Simulation summary

According to r²SCAN, BaAu<sub>2</sub>TiTe<sub>4</sub> (space group I222, #23) has a lowest optical phonon frequency at Γ (imaginary shown as negative) of 13.13 cm⁻¹. At the r²SCAN level, Ti3Pd12Zn (space group P4/mmm) shows a formation energy per atom of -0.60 eV per atom. According to r²SCAN, LiCu<sub>2</sub>InTiSe<sub>4</sub> (space group P-42m, #111) has a mean atomic volume of 25.5 Å³/atom. According to PBEsol, InAlN2 (space group P3m1) (+1.5% uniaxial strain along [0001]) has an electron effective mass m* of 0.13 mₑ. According to r²SCAN, Hf<sub>2</sub>CrN (space group R-3m, #166) has a total magnetic moment per atom of 0.99 Bohr magnetons per atom. According to r²SCAN, NbWFe4 (space group P-3m1) has a shear modulus μ of 104 GPa, a modulus of elasticity of 267 GPa, a lateral contraction ratio ν of 0.28, a density ρ of 10.4 g/cm^3, a B of 203 GPa and a universal elastic anisotropy index of 0.07. According to r²SCAN+rVV10, BaZr<sub>4</sub>S<sub>8</sub> (space group R-3m, #166) has a K<sub>0</sub> of 43 GPa. At the HSE06, corrected for spin-orbit coupling level, YbCd<sub>6</sub> (space group I23, #197) shows a formation energy per atom of -0.20 eV per atom.